[r2SCAN] CuZnAl4 (space group I4_1/amd, no. 141): quadrupole asymmetry parameter for aluminum = 0.93, magnitude of CQ(Al) = 2.45 MHz, highest ν_NQR(Al) = 0.655 MHz